r2SCAN gives ZrIBr (P21/m) an electronic band gap at the r2SCAN level without SOC of 0.22 eV.

r2SCAN gives rhombohedral ordered K$_{0.625}$Na$_{0.375}$Cl (R$\bar{3}$m, No. 166) an electronic band gap at the r2SCAN level without SOC of 5.83 eV.

r2SCAN gives monoclinic silver indium gallium selenide Ag$_3$InGa$_8$Se$_{14}$ (Cm, No. 8) an electronic band gap at the r2SCAN level without SOC of 1.97 eV.

r2SCAN gives tetragonal RaNH (I4mm, No. 107) an electronic band gap at the r2SCAN level without SOC of 1.24 eV.